At the DFT-r2SCAN level, Hf2CuAs4 [P-4m2] shows a stiffness coefficient c11 of 215 GPa, a stiffness coefficient c12 of 86.2 GPa, a stiffness coefficient c13 of 84.1 GPa, a stiffness coefficient c33 of 136 GPa, a stiffness coefficient c44 of 63.3 GPa and a stiffness coefficient c66 of 75.3 GPa.
At the DFT-r2SCAN level, Ag6SnBi [P-6m2] shows an average atomic basin volume of silver from Bader analysis of 18.5 Å^3, an average atomic basin volume of tin from Bader analysis of 22.2 Å^3 and an average atomic basin volume of bismuth from Bader analysis of 24.3 Å^3.
According to DFT-r2SCAN, U2AsON [P3m1] has an average volume per atom of 18 Å3/atom.
At the r2SCAN+rVV10 shifted to the HSE06 gap level, Ba3ScP3 [P21/c] shows a calculated offset of the absorption onset above the band gap of 0.08 eV, a lowest photon energy with direct absorption coefficient α_dir ≥ 10 μm⁻¹ of 2.21 eV, an absorption coefficient at 589 nm from direct transitions of 4.1 per μm and an ideal solar cell efficiency for a 0.5 μm thick absorber with direct absorption only of 20.3 %.
At the r2SCAN+rVV10 level, NiPtBi4 [P21/c] shows an electronic density of states N(E_F) with SO coupling of 0.30 per eV per atom.
At the PET-OMat-S (machine-learned potential) level, ordered CsCaP0.5Sb0.5 [P4mm] shows a bulk modulus B_0 of 17 GPa.
According to DFT-r2SCAN, Ca2MnS3 [Pnma] has a hole effective mass along the b axis of 6.2 m_e, a hole eff. mass (a direction) of 6.7 m_e and an effective hole mass along the crystallographic c axis of 11 m_e.
At the r2SCAN+rVV10 level, Ta2CTeS [P3m1] shows a S NQCC (absolute value) of 3.04 MHz and a highest zero-field quadrupole resonance frequency of the S nuclei of 1.52 MHz.